First-principles data

- cubic perovskite CsHgF₃ (space group Pm3̄m, no. 221), pressurized to 2.5 GPa: PBEsol average electron effective mass 0.32 mₑ
- beta-silicon carbide, +2% uniaxial strain parallel to [110]: GFN1-xTB (tight binding) (remark: doubtful: the result may have an error that comes from the set-up or the analysis) average electron effective mass 0.44 mₑ; vs experiment: unstrained SiC (zincblende, F-43m): electron mass 0.31 m_e
- wurtzite BP (space group P63mc), +0.8% biaxial strain in the (11-20) plane: PBEsol average electron effective mass 0.34 mₑ; vs experiment: unstrained BP (zincblende, F-43m): electron mass 0.67 m_e (300 K)
- cuprite (cuprous oxide), -0.5% isotropic strain within the (001) plane: RPBE average electron effective mass 0.94 mₑ; vs experiment: unstrained Cu2O (cuprite, Pn-3m): electron mass 0.99 m_e (polaron mass, before polaron correction)
- B3P2N (space group Imm2): mBJ average electron effective mass 0.41 mₑ
- c-boron nitride: PBE average electron effective mass 0.39 mₑ
- SrPb3Te4 (space group Pm-3m): PBEsol average electron effective mass 0.13 mₑ
- cubic Li₈SeS₃ (space group Pm3̄m, no. 221): PBEsol average electron effective mass 0.39 mₑ
- tetragonal GaYN₂ (space group P4̄m2, no. 115): PBE average electron effective mass 0.22 mₑ
- RhSeCl (space group P63mc): r2SCAN+rVV10 average electron effective mass 1.36 mₑ
- rhombohedral lead titanate (space group R3m, no. 160): r2SCAN average electron effective mass 2.18 mₑ
- trigonal InGaAlP₃ (space group P3m1, no. 156), +2.4% uniaxial strain parallel to [0001]: r2SCAN+D3(BJ) (remark: doubtful) average electron effective mass 0.14 mₑ
- tetragonal In₂GaP₃ (space group I4̄m2, no. 119), in the unit cell of In₂AlP₃: PBEsol average electron effective mass 0.07 mₑ
- AlBAs2 (space group R3m): GLLB-SC (remark: doubtful) average electron effective mass 0.13 mₑ
- bixbyite In2O3 (space group Ia-3), -3% biaxial strain in the (001) plane: PBEsol average electron effective mass 0.18 mₑ; vs experiment: unstrained In2O3 (Ia-3): electron mass 0.3 m_e (crystalline)
- orthorhombic silicon mononitride (space group Pbca, no. 61): r2SCAN average electron effective mass 1.23 mₑ
- Li2O (space group Fm-3m), at 10 GPa: LDA average electron effective mass 0.48 mₑ
- Sc2SeTe2, sheet, -1.2% uniaxial strain in its plane, at right angles to a shortest lattice vector: PBEsol (remark: doubtful) average electron effective mass 0.48 mₑ
- B1 rubidium fluoride: PBEsol average electron effective mass 0.47 mₑ
- InGaS2 (space group P63mc): r2SCAN average electron effective mass 0.23 mₑ
- tetragonal Cd₂SSe (space group P4̄m2, no. 115), -0.8% isotropic strain within the (001) plane: WC average electron effective mass 0.07 mₑ
- pyrite iron disulfide (space group Pa3̄, no. 205), pressurized to 10 GPa: PBE average electron effective mass 0.34 mₑ
- monoclinic BaMg₂BiAs (space group C2/m, no. 12): PBEsol average electron effective mass 0.34 mₑ
- HT-lithium cobalt oxide, ε_biax = -3% in the (101̄0) plane, all other strains zero: PBEsol average electron effective mass 1.54 mₑ